Computed values

We ran r2SCAN on Ti₃Te (No. 225) and found that its net magnetic moment is 0.00 μB/formula unit.
We ran RPBE on CsTiI₂Cl (No. 123) (remark: another spin order may be lower) and found that its net magnetic moment is 2.0 μB per formula unit.